Benchmark for NiAs-type NiBi

Band gap: expt.: 0 eV (B8_1, a metal, no gap) | calculated: revPBE 0.00 eV; optB88-vdW 0.00 eV; r2SCAN+SOC 0.00 eV; PW91 0.00 eV; GGA-PBE 0.00 eV; TPSS 0.00 eV; GGA-PBEsol 0.00 eV; AM05 0.00 eV; DFT-LDA 0.00 eV; r²SCAN 0.00 eV; SCAN 0.00 eV; LAK 0.00 eV; r2SCAN+rVV10 0.00 eV; PBE+rVV10L 0.00 eV
Entropy at 300 K: expt.: 88.3 J/(mol K) (standard entropy, hexagonal, 298 K) | calculated: GGA-PBEsol 82.84 J/(K mol NiBi)
Lattice constant c: expt.: 5.34 Å (NiAs type, 55 at% Ni); 5.36 Å (NiAs type, composition may deviate from nominal); 5.35 Å (NiAs type) | calculated: GGA-PBEsol 5.168 Å; r²SCAN 5.231 Å; GGA-PBE 5.25 Å